Calculated properties

## Ti10CrSb5 (I422), 121Sb Mössbauer spectrum
DFT-r2SCAN results
⟨δ⟩ relative to InSb: 2.34 mm/s